{"formula": "Fe3CoMnNi", "sg": "P4mm", "xc": "PBEsol+SOC", "remark": "another spin order may be lower", "magnetic moment [μB per formula unit]": 10.88}
{"formula": "PdAsS", "sg": "P2_13", "xc": "DFT-r2SCAN", "net moment [μB/formula unit]": 0.00}
{"formula": "CrMoCl6", "sg": "P-31m", "xc": "r2SCAN+U+rVV10", "net magnetisation per formula unit [Bohr magnetons]": 0.00}
{"formula": "MgAl4SiP6", "sg": "P-421m", "xc": "DFT-r2SCAN", "magnetic moment per formula unit [μB]": 0.00}